Calculated properties

r2SCAN run on LaRuGa [P4/nmm], 99Ru Mössbauer spectrum finished: Ru Mössbauer isomer shift with respect to ruthenium metal = -0.35 mm/s, eQV_zz(Ru) = 0.88 mm/s, main component V_zz of the EFG tensor at Ru = 11.4 ×10²¹ V/m², η of the EFG at Ru = 0.00
r2SCAN run on SrRuSbO6 [P312], 99Ru Mössbauer spectrum finished: Ru Mössbauer isomer shift with respect to ruthenium metal = 0.06 mm/s, eQV_zz(Ru) = 0.14 mm/s, main component V_zz of the EFG tensor at Ru = 1.79 ×10²¹ V/m², η of the EFG at Ru = 0.22
r2SCAN run on LiSrRuF6 [P312], Ru-99 Mossbauer data finished: Ru Mössbauer isomer shift with respect to ruthenium metal = -0.76 mm/s, eQV_zz(Ru) = 1.55 mm/s, main component V_zz of the EFG tensor at Ru = 20.0 ×10²¹ V/m², η of the EFG at Ru = 0.00
r2SCAN run on K2RuO3 [P6_3/m], Ru-99 Mossbauer data finished: Ru Mössbauer isomer shift with respect to ruthenium metal = 0.56 mm/s, eQV_zz(Ru) = -0.70 mm/s, main component V_zz of the EFG tensor at Ru = -9.07 ×10²¹ V/m², η of the EFG at Ru = 0.00
r2SCAN run on RuAl14 [P4_2/mnm], Ru-99 Mossbauer data finished: Ru Mössbauer isomer shift with respect to ruthenium metal = -0.35 mm/s, eQV_zz(Ru) = 0.11 mm/s, main component V_zz of the EFG tensor at Ru = 1.37 ×10²¹ V/m², η of the EFG at Ru = 0.30
r2SCAN run on Y2Ni3RuP4 [P-4m2], 99Ru Mössbauer spectrum finished: Ru Mössbauer isomer shift with respect to ruthenium metal = -0.40 mm/s, eQV_zz(Ru) = -0.59 mm/s, main component V_zz of the EFG tensor at Ru = -7.57 ×10²¹ V/m², η of the EFG at Ru = 0.00
r2SCAN run on RuPtAg [P4/nmm], 99Ru Mössbauer spectrum finished: Ru Mössbauer isomer shift with respect to ruthenium metal = -0.09 mm/s, eQV_zz(Ru) = -0.04 mm/s, main component V_zz of the EFG tensor at Ru = -0.58 ×10²¹ V/m², η of the EFG at Ru = 0.00
r2SCAN run on La2YRu [Cmcm], 99Ru Mössbauer spectrum finished: Ru Mössbauer isomer shift with respect to ruthenium metal = 0.20 mm/s, eQV_zz(Ru) = -0.35 mm/s, main component V_zz of the EFG tensor at Ru = -4.52 ×10²¹ V/m², η of the EFG at Ru = 0.54
r2SCAN run on Sr6ZnRu2O12 [C2/m], Ru-99 Mossbauer data finished: Ru Mössbauer isomer shift with respect to ruthenium metal = 0.07 mm/s, eQV_zz(Ru) = 0.07 mm/s, main component V_zz of the EFG tensor at Ru = 0.89 ×10²¹ V/m², η of the EFG at Ru = 0.76
r2SCAN run on Sc3Ru2Cd [P4/mmm], Ru-99 Mossbauer data finished: Ru Mössbauer isomer shift with respect to ruthenium metal = -0.06 mm/s, eQV_zz(Ru) = 0.27 mm/s, main component V_zz of the EFG tensor at Ru = 3.52 ×10²¹ V/m², η of the EFG at Ru = 0.00
r²SCAN+rVV10 run on NaRuCl6 [R-3m], 99Ru Mössbauer spectrum finished: Ru Mössbauer isomer shift with respect to ruthenium metal = -0.12 mm/s, eQV_zz(Ru) = 0.07 mm/s, main component V_zz of the EFG tensor at Ru = 0.89 ×10²¹ V/m², η of the EFG at Ru = 0.00
r2SCAN run on La2Ru2Ge2C [C2/m], Ru-99 Mossbauer data finished: Ru Mössbauer isomer shift with respect to ruthenium metal = -0.18 mm/s, eQV_zz(Ru) = 0.15 mm/s, main component V_zz of the EFG tensor at Ru = 1.98 ×10²¹ V/m², η of the EFG at Ru = 0.96